Calculated properties

crystal  symmetry  case  functional  softest optical mode frequency at q = 0 (negative if unstable) [cm-1]
15R-carborundum  R3m  under biaxial strain of +0.8% in the (11-20) plane  r2SCAN meta-GGA  169.4
orthorhombic In<sub>4</sub>NAs<sub>3</sub>  Pmm2  -  PET-OMat-S (machine-learned potential)  42.42
orthorhombic Pd<sub>4</sub>Al<sub>3</sub>  Immm  -  PET-OMat-S (machine-learned potential)  56.48
monoclinic Ca<sub>3</sub>Zr<sub>2</sub>TiN<sub>6</sub>  C2/m  -  DFT (PBEsol)  -31.81
tetragonal Cs<sub>2</sub>ZnF<sub>5</sub>  P4/mmm  -  HSE06 hybrid DFT  52.24
tetragonal MgHg<sub>2</sub>Zn<sub>2</sub>Se<sub>5</sub>  I-4m2  -  PET-MAD-S 1.6 (machine-learned potential)  16.38
Co2Zn2Ge  P-3m1  -  SevenNet-0 (machine-learned potential)  95.29
cubic VPt<sub>2</sub>Ga  Fm-3m  -  DFT (PBEsol)  49.85